compound  space group  theory  electron λ_mfp (300 K, r2SCAN, any SOC correction applied) [nm]  electron-phonon resistivity ρ_e-ph at T = 300 K [μΩ cm]  300 K resistivity of 8-nm-wide square nanowires from r2SCAN, corrected for spin-orbit interaction where applicable [μΩ cm]  Drude momentum relaxation time of electrons at 300 K in r2SCAN, with any spin-orbit coupling correction included [fs]  resistivity anisotropy ρ_max/ρ_min (r2SCAN, with any spin-orbit correction)  ρ_ph(300 K) along the best-conducting direction (r2SCAN, SOC-corrected where applicable) [μΩ cm]
Sc₃Sb₂Te  Immm  the Boltzmann equation for a metal (on r2SCAN's electron-phonon coupling, with PBEsol's spin-orbit correction)  10.6  21.04  34.4  17.3  1.06  20.30